O2 Pd1 (C2/m) was studied in DFT (r2SCAN), where its Wulff-averaged surface energy equals 0.77 J/m², its Wulff area ratio A_{hkl}/A_total for the dominant form equals 39 %, its flatness of the Wulff polyhedron equals 3.81, its equilibrium crystal shape (ECS) elongation equals 1.26, its sphericity (Wulff construction) equals 0.64 and its formation energy at a particle size of 5 nm equals -0.331 eV atom⁻¹. C12H18Br4 (Cc) was studied in r²SCAN+rVV10 shifted to the HSE06 gap, where its principal refractive index at 589 nm (axis nearly normal to the ab plane) equals 1.72, its refractive index nb at 589 nm equals 1.77 and its refractive index at 589 nm for light polarized at 4° to a equals 1.77. Within DFT (r2SCAN), Au4 Si1 (Im-3m) is found to have a formation enthalpy of 0.00 eV atom⁻¹. Within DFT (r2SCAN), Cs3KRe2N6 (C2/m) is found to have a K0 of 27 GPa. Nb1 O6 Sc1 Sn1 (P42nm) was studied in DFT (r2SCAN), where its highest phonon frequency ω_max equals 806 1/cm, its average phonon frequency equals 373 1/cm, its Debye temperature from the mean phonon frequency equals 715 K, its largest gap in the vibrational density of states (VDOS) equals 18 1/cm, its zero-point energy equals 69.3 meV atom⁻¹ and its constant-volume specific heat (Cv, 298 K) equals 0.479 J g⁻¹ K⁻¹. Within r²SCAN+rVV10, the hexagonal Pd2Si (10-10)/tetragonal TaP (001) interface is found to have a shortest distance across the interface of 2.62 Å and a work function difference (Pd2Si minus TaP) of 0.194 eV. Ge6 Ni6 Zr1 (P-31m) was studied in r²SCAN+SOC, where its mean density of states in a window of roughly ±0.4 eV centred on EF equals 0.596 states/eV per atom. PuCm2O6 (P-3m1) was studied in r²SCAN+U, where its ε″ (interband, 0.5 eV) equals 1.7, its ε″ (interband, 0.75 eV) equals 2.9, its ε″ (interband, 1 eV) equals 1.9, its ε″ (interband, 1.25 eV) equals 2.8, its ε″ (interband, 1.5 eV) equals 6.2 and its ε″ (interband, 2 eV) equals 4.5. ordered Ta0.25Nb0.75Ni (I4mm) was studied in HISS, where its mean density of states in a window of roughly ±0.4 eV centred on EF equals 0.422 states/eV per atom. F2 H1 Tl1 (R-3m) (-1% uniaxial strain parallel to [0001]) was studied in DFT (r2SCAN), where its V/N equals 19.4 A^3/atom. Within DFT (r2SCAN), Co2 Ir1 (P6/mmm) is found to have a Co 3d orbital occupancy per atom of 7.7, a normalized first moment of the occupied Co 3d projected density of states about EF of -2.91 eV, an Ir 5d orbital occupancy per atom of 8.1 and a normalized first moment of the occupied Ir 5d projected density of states about EF of -3.31 eV. Pt2 Sc1 Zn1 (I4/mmm) (-2.25% uniaxial strain parallel to [100]) was studied in DFT (r2SCAN), where its V/N equals 15.6 A^3/atom.